Computed values

According to PET-OMat-S (machine-learned potential), Cs4Co2SeS3F2 [Cm] has a conventional cell volume (Z = 2) of 558.7 Å³.

According to EAM (force field), L12 Pt3Fe [Pm-3m] has a conventional cell volume of 55.68 Å³ and a number of formula units Z of 1.

At the MACE-MPA-0 (machine-learned potential) level, B5P3As2 [R3m] shows a conventional cell volume (hexagonal axes, Z = 3) of 376.8 Å³.

At the r2SCAN level, Cu2IrGa [P4/mmm] shows a conventional cell volume of 51.16 Å³, a number of atoms in the cell of 4 and a volume per atom of 12.79 Å³.

At the rVV10 level, CsCoS2 [R3m] shows a conventional cell volume (hexagonal axes, 12 atoms) of 256.3 Å³.

At the rVV10 level, C11H20N2O3 [P1] (remark: doubtful: the cell isn't fully relaxed) shows a conventional cell volume of 294.7 Å³, a number of formula units Z of 1 and a volume per atom of 8.187 Å³.

At the r2SCAN level, Hf2TaAl [P4/mmm] shows a conventional cell volume (Z = 1) of 77.80 Å³.

According to r2SCAN, LaTaN2O [Fmmm] has a conventional cell volume (Z = 8) of 526.0 Å³.

At the r2SCAN+rVV10 level, Mg3BiAs2P [C2/m] shows a conventional cell volume (Z = 4) of 672.3 Å³.

According to LDA, AuCu4In3 [Pmm2] has a conventional cell volume (8 atoms) of 136.8 Å³.

According to PBE+D3(BJ), InS [R3m] has a conventional cell volume (hexagonal axes, 12 atoms) of 315.4 Å³.

At the HSE12s level, Si5CGe4 [I-4m2] shows a conventional cell volume (Z = 2) of 373.4 Å³.